Computed values

## K4Mg2OsTaO6F6 (space group I4/mmm, No. 139)
r²SCAN+U+rVV10 results
net magnetic moment: 0.00 μB per formula unit

## strontium germanate (space group P-1, No. 2)
hybrid DFT (HSE06) results
net magnetic moment: 0.00 μB per formula unit

## Th2Pd (space group I4/mcm)
DFT (r2SCAN) results
net magnetic moment: 0.00 μB per formula unit

## MnFePtNi (space group P4mm)
rSCAN results
remark: not the ground state
net magnetic moment: 8.19 μB per formula unit